With DFT (r2SCAN), we obtain for Zr$_2$FePtSb$_2$ (#122) a 11 component of the elastic stiffness tensor in Voigt notation of 249 GPa, a 12 component of the elastic stiffness tensor in Voigt notation of 98.7 GPa, a 13 component of the elastic stiffness tensor in Voigt notation of 91.6 GPa, a 33 component of the elastic stiffness tensor in Voigt notation of 255 GPa, a 44 component of the elastic stiffness tensor in Voigt notation of 70.2 GPa and a 66 component of the elastic stiffness tensor in Voigt notation of 65.6 GPa.
With DFT (r2SCAN), we obtain for Ag7Sb (Fm-3m) a n(Ag 4d) per atom summed over filled states of 9.9, a centre of gravity of the occupied Ag 4d states with respect to the Fermi energy of -4.94 eV, a n(Sb 5s) per atom summed over filled states of 1.8, a centre of gravity of the occupied Sb 5s states with respect to the Fermi energy of -9.65 eV, a n(Sb 5p) per atom summed over filled states of 3.8 and a centre of gravity of the occupied Sb 5p states with respect to the Fermi energy of -3.98 eV.
Calculations on Zr$_3$W$_2$ (#139) (uniaxially strained by +0.8% along [001]) with OFR2 yield a theoretical energy band gap of 0.00 eV.
With DFT (r2SCAN), we obtain for RuFeNb₂As₂ (Pm) an average Bader volume of Nb of 14.3 Å³, an average Bader volume of Fe of 12.8 Å³, an average Bader volume of Ru of 17.7 Å³ and an average Bader volume of As of 19.4 Å³.
With r2SCAN+rVV10, we obtain for Ag$_{14}$Mg$_2$Te$_9$ (#2) an EFG V$_{zz}$ (Mg) of -0.29 ×10²¹ V/m², a quadrupole asymmetry parameter for magnesium of 0.77, an absolute value of eQV_zz/h at the magnesium nucleus of 1.40 MHz and a maximum magnesium nuclear quadrupole resonance (NQR) frequency of 0.385 MHz.
With r2SCAN+rVV10, we obtain for Cs$_3$YTh$_2$S$_6$ (#12) a 400–700 nm absorption cross section per volume of a sphere in water in the small-particle limit of 5.9 μm²/μm³ and a 700–1350 nm absorption cross section per volume of a sphere in water in the small-particle limit of 16 μm²/μm³.
Calculations on K2Ba2NpO6 (C2/m) with DFT (r2SCAN) yield a m*$_{DOS}$ (electrons) of 4.1 m₀, a CB effective density of states at room temperature of 2.1e+20 cm⁻³, a gap to the next-higher conduction band in the same spin channel of 0.00 eV, a separation between the spin-up and spin-down conduction band minima of 0.10 eV, a valence-band density-of-states effective mass of 25 m₀ and a hole effective density of states (Nv) at room temperature of 3.2e+21 cm⁻³.
Calculations on Zr2AlSi (Amm2) with r2SCAN with the coupling to phonons yield an electronic specific heat coefficient γ calculated with r2SCAN of 5.55 mJ/(mol K²).
With DFT (r2SCAN), we obtain for Y2PtAg (P21/m) an average Bader volume of Y of 16.3 Å³, an average Bader volume of Pt of 32.4 Å³ and an average Bader volume of Ag of 27.9 Å³.
With DFT-LDA, we obtain for PbGaAlTe$_4$ (#125) (remark: doubtful: it includes the strain energy of another functional's geometry) a formation enthalpy of -0.33 eV/atom.
With r2SCAN+U, we obtain for CaZnCo2F8 (Cmmm) a ratio of bulk modulus to shear modulus of 3.35, a longitudinal sound velocity v$_L$ of 5.89 km s⁻¹, a S-wave velocity V$_S$ of 2.72 km s⁻¹, an average sound velocity of 3.06 km s⁻¹, a Debye temperature θ$_D$ of 392 K and a κ$_L$,min of 1.2 W/mK.
Calculations on Mn$_5$Co (#12) with DFT (r2SCAN) yield a largest on-site spin moment (sphere-integrated) of 3.69 μB.
With hybrid DFT (HSE06), we obtain for MgHg$_2$Te$_3$ (#44) a mean atomic volume of 34.8 Å^3/atom.
With r2SCAN+U, we obtain for MgCr$_3$(SO$_4$)$_6$ (#146) a bulk modulus B of 59 GPa.
With hybrid DFT (HSE06), we obtain for Bi$_5$Os$_2$O$_{12}$ (#12) a size of the largest magnetic moment inside any osmium atomic sphere of 0.73 μB and a size of the largest magnetic moment inside any oxygen atomic sphere of 0.10 μB.
Calculations on WRuNi$_2$ (#123) with RPA@r2SCAN yield a formation enthalpy of 0.02 eV/atom.